La₄CoRu (P2₁/c) | DFT-r2SCAN | zz component of the Co electric-field-gradient tensor in its principal axis system -3.94 ×10²¹ V/m² | electric field gradient asymmetry η at the cobalt nucleus 0.62 | Co quadrupolar coupling magnitude 40.0 MHz | frequency of the uppermost Co NQR line 8.22 MHz | zz component of the Ru electric-field-gradient tensor in its principal axis system -3.76 ×10²¹ V/m² | electric field gradient asymmetry η at the ruthenium nucleus 0.73
MgMnV(PO4)2F2 (P1) | r2SCAN+U | zz component of the Mg electric-field-gradient tensor in its principal axis system -1.29 ×10²¹ V/m² | electric field gradient asymmetry η at the magnesium nucleus 0.25 | Mg quadrupolar coupling magnitude 6.22 MHz | frequency of the uppermost Mg NQR line 1.84 MHz | zz component of the Mn electric-field-gradient tensor in its principal axis system 4.94 ×10²¹ V/m² | electric field gradient asymmetry η at the manganese nucleus 0.56
YVB₄ (Pbam) | DFT-r2SCAN | zz component of the Y electric-field-gradient tensor in its principal axis system -3.35 ×10²¹ V/m² | electric field gradient asymmetry η at the yttrium nucleus 0.82 | zz component of the V electric-field-gradient tensor in its principal axis system 5.54 ×10²¹ V/m² | electric field gradient asymmetry η at the vanadium nucleus 0.89 | V quadrupolar coupling magnitude 6.96 MHz | frequency of the uppermost V NQR line 1.36 MHz
K₂YNpTe₄ (P2/m) | r2SCAN+rVV10 | zz component of the Y electric-field-gradient tensor in its principal axis system 0.50 ×10²¹ V/m² | electric field gradient asymmetry η at the yttrium nucleus 0.66
C₈H₁₂Cl₂O₄ (P2₁/c) | r2SCAN+rVV10 | zz component of the Cl electric-field-gradient tensor in its principal axis system 36.4 ×10²¹ V/m² | electric field gradient asymmetry η at the chlorine nucleus 0.01 | Cl quadrupolar coupling magnitude 71.9 MHz | frequency of the uppermost Cl NQR line 35.9 MHz
Hf₂PdGa₂ (P4/mbm) | DFT-r2SCAN | zz component of the Hf electric-field-gradient tensor in its principal axis system -15.8 ×10²¹ V/m² | electric field gradient asymmetry η at the hafnium nucleus 0.11 | Hf quadrupolar coupling magnitude 1289 MHz | frequency of the uppermost Hf NQR line 276 MHz | zz component of the Pd electric-field-gradient tensor in its principal axis system -3.49 ×10²¹ V/m² | electric field gradient asymmetry η at the palladium nucleus 0.00
TiTa₂O₆ (C2/m) | r2SCAN+U | zz component of the Ti electric-field-gradient tensor in its principal axis system 3.60 ×10²¹ V/m² | electric field gradient asymmetry η at the titanium nucleus 0.17 | Ti quadrupolar coupling magnitude 21.5 MHz | frequency of the uppermost Ti NQR line 4.60 MHz
Pt₈Sn (I4/mmm) | DFT-r2SCAN | zz component of the Sn electric-field-gradient tensor in its principal axis system 0.43 ×10²¹ V/m² | electric field gradient asymmetry η at the tin nucleus 0.00
ScFeRu2C (P4/mmm) | DFT-r2SCAN | zz component of the Sc electric-field-gradient tensor in its principal axis system -1.53 ×10²¹ V/m² | electric field gradient asymmetry η at the scandium nucleus 0.00 | Sc quadrupolar coupling magnitude 8.11 MHz | frequency of the uppermost Sc NQR line 1.74 MHz | zz component of the Fe electric-field-gradient tensor in its principal axis system -13.5 ×10²¹ V/m² | electric field gradient asymmetry η at the iron nucleus 0.00
CsSrCuI₄ (P2₁/m) | r2SCAN+rVV10 | zz component of the Cs electric-field-gradient tensor in its principal axis system -3.95 ×10²¹ V/m² | electric field gradient asymmetry η at the cesium nucleus 0.27 | Cs quadrupolar coupling magnitude 0.327 MHz | frequency of the uppermost Cs NQR line 0.070 MHz | zz component of the Sr electric-field-gradient tensor in its principal axis system -3.94 ×10²¹ V/m² | electric field gradient asymmetry η at the strontium nucleus 0.75
YBiO₃ (R-3) | DFT-r2SCAN | zz component of the O electric-field-gradient tensor in its principal axis system 4.18 ×10²¹ V/m² | electric field gradient asymmetry η at the oxygen nucleus 0.70 | O quadrupolar coupling magnitude 2.59 MHz | frequency of the uppermost O NQR line 0.719 MHz
Ag₂ZnAl (P4/mmm) | DFT-r2SCAN | zz component of the Al electric-field-gradient tensor in its principal axis system 0.18 ×10²¹ V/m² | electric field gradient asymmetry η at the aluminum nucleus 0.00 | Al quadrupolar coupling magnitude 0.633 MHz | frequency of the uppermost Al NQR line 0.190 MHz
MgRh₃B₂ (P6/mmm) | DFT-r2SCAN | zz component of the B electric-field-gradient tensor in its principal axis system -0.04 ×10²¹ V/m² | electric field gradient asymmetry η at the boron nucleus 0.00 | B quadrupolar coupling magnitude 0.040 MHz | frequency of the uppermost B NQR line 0.020 MHz
Hf₂FeCo₂ (Immm) | DFT-r2SCAN | zz component of the Co electric-field-gradient tensor in its principal axis system 4.80 ×10²¹ V/m² | electric field gradient asymmetry η at the cobalt nucleus 0.39 | Co quadrupolar coupling magnitude 48.7 MHz | frequency of the uppermost Co NQR line 10.3 MHz
Rh₂WO₆ (P4₂/mnm) | DFT-r2SCAN | zz component of the Rh electric-field-gradient tensor in its principal axis system 4.19 ×10²¹ V/m² | electric field gradient asymmetry η at the rhodium nucleus 0.69 | zz component of the W electric-field-gradient tensor in its principal axis system -4.61 ×10²¹ V/m² | electric field gradient asymmetry η at the tungsten nucleus 0.74
Ca₃RhGa₂ (Pnma) | DFT-r2SCAN | zz component of the Rh electric-field-gradient tensor in its principal axis system -3.73 ×10²¹ V/m² | electric field gradient asymmetry η at the rhodium nucleus 0.83
Au₃GaAl₂ (P2₁/m) | DFT-r2SCAN | zz component of the Ga electric-field-gradient tensor in its principal axis system -6.68 ×10²¹ V/m² | electric field gradient asymmetry η at the gallium nucleus 0.25 | Ga quadrupolar coupling magnitude 27.6 MHz | frequency of the uppermost Ga NQR line 14.0 MHz
K2Pb2O3 (I213) | DFT-r2SCAN | zz component of the K electric-field-gradient tensor in its principal axis system 0.94 ×10²¹ V/m² | electric field gradient asymmetry η at the potassium nucleus 0.00 | K quadrupolar coupling magnitude 1.37 MHz | frequency of the uppermost K NQR line 0.687 MHz | zz component of the Pb electric-field-gradient tensor in its principal axis system -30.4 ×10²¹ V/m² | electric field gradient asymmetry η at the lead nucleus 0.00
AcTl₂O (P4/nmm) | r2SCAN+rVV10 | zz component of the Ac electric-field-gradient tensor in its principal axis system 3.56 ×10²¹ V/m² | electric field gradient asymmetry η at the actinium nucleus 0.00 | zz component of the O electric-field-gradient tensor in its principal axis system 0.67 ×10²¹ V/m² | electric field gradient asymmetry η at the oxygen nucleus 0.00 | O quadrupolar coupling magnitude 0.414 MHz | frequency of the uppermost O NQR line 0.124 MHz
hexagonal ZrO (P-62m) | DFT-r2SCAN | zz component of the O electric-field-gradient tensor in its principal axis system -1.28 ×10²¹ V/m² | electric field gradient asymmetry η at the oxygen nucleus 0.07 | O quadrupolar coupling magnitude 0.790 MHz | frequency of the uppermost O NQR line 0.237 MHz
FrAsP₂O₈ (P-3) | DFT-r2SCAN | zz component of the P electric-field-gradient tensor in its principal axis system -5.59 ×10²¹ V/m² | electric field gradient asymmetry η at the phosphorus nucleus 0.00
Hf₂Fe₃Sn (P6₃/mmc) | DFT-r2SCAN | zz component of the Hf electric-field-gradient tensor in its principal axis system -7.83 ×10²¹ V/m² | electric field gradient asymmetry η at the hafnium nucleus 0.00 | Hf quadrupolar coupling magnitude 638 MHz | frequency of the uppermost Hf NQR line 137 MHz | zz component of the Fe electric-field-gradient tensor in its principal axis system -3.55 ×10²¹ V/m² | electric field gradient asymmetry η at the iron nucleus 0.53
Ba₂Mg₃In₅ (P-4m2) | DFT-r2SCAN | zz component of the Ba electric-field-gradient tensor in its principal axis system 2.50 ×10²¹ V/m² | electric field gradient asymmetry η at the barium nucleus 0.99 | Ba quadrupolar coupling magnitude 14.3 MHz | frequency of the uppermost Ba NQR line 8.23 MHz
FePdCu (P2₁/m) | DFT-r2SCAN | zz component of the Cu electric-field-gradient tensor in its principal axis system -0.79 ×10²¹ V/m² | electric field gradient asymmetry η at the copper nucleus 0.65 | Cu quadrupolar coupling magnitude 4.21 MHz | frequency of the uppermost Cu NQR line 2.25 MHz